Task: estimate the BEEF-vdW result for the (0001) face of rhombohedral Co-Ga-Al compound Co3Ga2Al2 in #166 (slab thickness = 12.8 Å).
Answer: electronic DOS in a window of about ±0.2 eV centered on the Fermi energy 0.727 states/eV per atom

Task: estimate the r²SCAN result for Sc2Zn5Ga in Amm2.
Answer: electronic DOS in a window of about ±0.2 eV centered on the Fermi energy 0.435 states/eV per atom

Q: What does rev-vdW-DF2 give for the (10-10) face of hexagonal iron boride (FeB2) in #194 (slab thickness = 9.6 Å)?
A: The electronic DOS in a window of about ±0.2 eV centered on the Fermi energy is 0.402 states/eV per atom, the spin polarisation near the Fermi level is -10.03 % and the maximum local spin moment is 0.726 μ_B.

Q: What does OFR2 give for rock-salt CdSe (+1.5% [001] uniaxial strain)?
A: The electronic DOS in a window of about ±0.2 eV centered on the Fermi energy is 0.251 states/eV per atom, the average Fermi velocity is 3.548 10⁵ m/s, the E_strain is 1.208 meV atom⁻¹ and the uniaxial stress (tension positive) is 1.414 GPa.

Q: What does r²SCAN give for Heusler HfPd2Sn in #225 (under biaxial strain of -1.6% in the (001) plane)?
A: The electronic DOS in a window of about ±0.2 eV centered on the Fermi energy is 0.370 states/eV per atom, the average Fermi velocity is 5.453 10⁵ m/s, the E_strain is -0.906 meV atom⁻¹ and the average in-plane stress (σ_xx + σ_yy)/2 (tensile > 0) is 0.419 GPa.

Task: estimate the LDA result for La4TiAsTe2 in P2/m.
Answer: electronic DOS in a window of about ±0.2 eV centered on the Fermi energy 0.981 states/eV per atom, spin polarisation near the Fermi level 25.37 % and maximum local spin moment 2.216 μ_B

Q: What does MVS give for the (110) face of tetragonal Au-Ag-In compound AuAgIn in #107 (slab thickness = 15.2 Å)?
A: The electronic DOS in a window of about ±0.2 eV centered on the Fermi energy is 0.283 states/eV per atom.

Task: estimate the TM result for Zr4O in Pm-3m.
Answer: electronic DOS in a window of about ±0.2 eV centered on the Fermi energy 0.717 states/eV per atom